[r²SCAN] monoclinic Y₃Zn₄Al₇ in #12: interband ε2 (3 eV) = 21, interband ε2 (5 eV) = 6.9
[r²SCAN] tetragonal BaSrCa₂Rh in #123: interband ε2 (3 eV) = 5.9, interband ε2 (5 eV) = 2.0